r2SCAN+rVV10 with HSE06 band edges run on bilayer with InSe on top of PdSe₂ (remark: this method failed a lab check: barrier for holes) finished: hole barrier from the lower sheet into the upper = 0.521 eV
r2SCAN+rVV10 with HSE06 band edges run on bilayer with MoSeS on top of BiOBr (remark: this method failed a lab check: barrier for holes) finished: hole barrier from the lower sheet into the upper = -1.629 eV
r2SCAN+rVV10 with HSE06 band edges run on BN on arsenene (remark: this method failed a lab check: barrier for holes) finished: hole barrier from the lower sheet into the upper = 1.09 eV
r2SCAN+rVV10 with HSE06 band edges run on bilayer with MoSeS on top of MoTe₂ (remark: this method failed a lab check: barrier for holes) finished: hole barrier from the lower sheet into the upper = 1.142 eV
r2SCAN+rVV10 with HSE06 band edges run on PtSeTe on HfNI (remark: this method failed a lab check: barrier for holes) finished: hole barrier from the lower sheet into the upper = -0.438 eV
r2SCAN+rVV10 with HSE06 band edges run on bilayer with InSe on top of MoSi₂N₄ (remark: this method failed a lab check: barrier for holes) finished: hole barrier from the lower sheet into the upper = 0.469 eV